Simulation summary

r2SCAN predicts that SnWO4 (Pnma) has a conventional cell volume (Z = 4) of 429.8 Å³ and a volume per atom of 17.91 Å³.
HSE06 predicts that RbLiH2BrCl3 (P1, No. 1) has a unit cell volume of 204.5 Å³ and a number of atoms in the cell of 8.
r2SCAN gives MnPd5Sb (P4/mmm, No. 123) a unit cell volume (7 atoms) of 116.6 Å³.
PET-OMat-S (machine-learned potential) predicts that InGaAsBi (Pmm2, No. 25) has a volume of the conventional unit cell of 126.3 Å³ and a number of formula units Z of 1.
LDA predicts that RbAlP (C2/m, No. 12) has a unit-cell volume (Z = 4) of 290.6 Å³.
PET-OMAD-S (machine-learned potential) predicts that Ti6Si2As (P-62m) has a cell volume V (9 atoms) of 138.9 Å³.
PBEsol gives In2Ga3As5 (R3m) a volume of the unit cell (hexagonal axes) of 746.7 Å³, a number of formula units Z of 3 and a volume per atom of 24.89 Å³.
PBE predicts that In3AlO6 (R3, No. 146) has a volume of the unit cell (hexagonal axes) of 364.6 Å³ and a number of formula units Z of 3.
r2SCAN predicts that SrY4Si3O13 (P-6, No. 174) has a volume of the unit cell of 524.2 Å³ and a number of atoms in the cell of 42.
r²SCAN0 gives Cd3SSe2 (P31m, No. 157) a cell volume V (Z = 2) of 328.3 Å³.
r2SCAN gives Pd3Se4 (Fd-3m, No. 227) a volume of the unit cell (56 atoms) of 1173 Å³ and a volume per atom of 20.95 Å³.
HSEsol gives In4GaAs4Sb (R3m, No. 160) a volume of the conventional unit cell (hexagonal axes) of 833.2 Å³ and a number of atoms in the cell of 30.
r2SCAN predicts that Sr3Pd2Cu4As6 (I-4m2, No. 119) has a unit cell volume (30 atoms) of 576.0 Å³.
rVV10 gives NbCo3 (P63mc) a volume of the conventional unit cell of 301.2 Å³ and a number of atoms in the cell of 24.
r2SCAN gives GeTa2O6 (C2/c, No. 15) a unit cell volume of 453.2 Å³ and a number of atoms in the cell of 36.
HISS predicts that Hg4SSe2Te (P2/m, No. 10) has a unit cell volume (8 atoms) of 190.0 Å³ and a volume per atom of 23.75 Å³.
r²SCANh gives Ag16Ga8B8OS31 (P1, No. 1) a volume of the conventional unit cell (64 atoms) of 1185 Å³.
MACE-MPA-0 (machine-learned potential) gives Al4As3Sb (Cm, No. 8) a conventional cell volume of 397.0 Å³ and a number of formula units Z of 2.
r2SCAN predicts that LaCuSi (I41md) has a conventional cell volume (Z = 4) of 256.4 Å³.
r²SCAN+rVV10 gives LiHfNi4 (F-43m, No. 216) a unit cell volume of 296.2 Å³, a number of atoms in the cell of 24 and a volume per atom of 12.34 Å³.
PBEsol gives CsH (P63/mmc) a conventional cell volume (Z = 2) of 118.5 Å³.
r2SCAN gives CeRhIn (P-62m) a unit cell volume (9 atoms) of 200.8 Å³.
AM05 gives calcite CaCO3 (R-3c) a cell volume (hexagonal axes, Z = 6) of 370.2 Å³.
r2SCAN gives TiAl (P-6m2, No. 187) a unit cell volume of 33.03 Å³, a number of atoms in the cell of 2 and a volume per atom of 16.51 Å³.